First-principles data

According to MACE-MPA-0 (machine-learned potential), HgZn3Se2Te2 [R3m] has a unit cell volume (hexagonal axes, 24 atoms) of 680.7 Å³ and a volume per atom of 28.36 Å³.
At the r2SCAN meta-GGA level, HfRuRhIn [P4/nmm] shows a unit cell volume (Z = 2) of 132.1 Å³ and a volume per atom of 16.51 Å³.